Compound  Symmetry  Functional  Result
Hf2NbTaTiC5  Imm2  PBEsol  unit-cell volume (Z = 2) 225.8 Å³; volume per atom 11.29 Å³
DyNiPtO4  P-1  r2SCAN+U  unit-cell volume 157.6 Å³; number of formula units Z 2; volume per atom 11.26 Å³
TiW2C2  Immm  LDA  unit-cell volume 113.9 Å³; number of formula units Z 2
NaGdSe2  R-3m  HSE06  unit-cell volume (hexagonal axes, Z = 3) 315.7 Å³
beta-Mg2P2O7  C2/m  r2SCAN  unit-cell volume (22 atoms) 232.6 Å³; volume per atom 10.57 Å³
Ca2SiO4  Pbam  vdW-DF-cx  unit-cell volume 156.0 Å³; number of atoms in the cell 14
CaAgCuSi2  F222  r2SCAN  unit-cell volume (20 atoms) 351.7 Å³
NiPt3Cu8  P-3m1  PET-OMat-S (machine-learned potential)  unit-cell volume (12 atoms) 154.1 Å³
Cs3Y2I9  R-3c  r2SCAN  unit-cell volume (hexagonal axes, 84 atoms) 3990 Å³; volume per atom 47.50 Å³
LiHg2InS4  Pmn21  r2SCAN  unit-cell volume (16 atoms) 390.3 Å³; volume per atom 24.39 Å³
TiNbCSi  R3m  PET-OMat-S (machine-learned potential)  unit-cell volume (hexagonal axes) 164.7 Å³; number of atoms in the cell 12; volume per atom 13.72 Å³
Ti2TaAl  P4/mmm  PBEsol  unit-cell volume 65.88 Å³; number of formula units Z 1; volume per atom 16.47 Å³